Simulation summary

* HfZr3O8 (P-42m): SevenNet-0+D3(BJ) (machine-learned potential) unit cell volume 136.2 Å³, number of formula units Z 1, volume per atom 11.35 Å³
* orthorhombic PZT 50/50 (#25): SevenNet-l3i5 (machine-learned potential) unit cell volume (10 atoms) 144.7 Å³, volume per atom 14.47 Å³
* tetragonal LuAgS2 (#109): hybrid DFT (HSE06) unit cell volume 341.4 Å³, number of atoms in the cell 16
* orthorhombic UO2Br (#63): optB86b-vdW+U unit cell volume (16 atoms) 341.1 Å³, volume per atom 21.32 Å³
* CsV2Cl8 (C2/m): r²SCAN+U+rVV10 unit cell volume 691.0 Å³, number of formula units Z 2
* triclinic SnSSe (#1): DFT (PBEsol) unit cell volume (12 atoms) 348.1 Å³
* tetragonal PaSn2O4Cl (#123): DFT (r2SCAN) unit cell volume (Z = 1) 131.0 Å³
* tetragonal Sc5As4S (#87): DFT (PBEsol) unit cell volume (Z = 2) 385.3 Å³
* tetragonal LaAuSb2 (#129): BEEF-vdW unit cell volume 217.2 Å³, number of atoms in the cell 8
* Mg30CoFeO32 (P4/mmm): r²SCAN+U unit cell volume (Z = 1) 597.8 Å³
* tetragonal Si3MoRu2 (#123): DFT (r2SCAN) unit cell volume (Z = 1) 77.02 Å³, volume per atom 12.84 Å³
* WTiO4 (P2/c): DFT (PBEsol) unit cell volume 126.5 Å³, number of atoms in the cell 12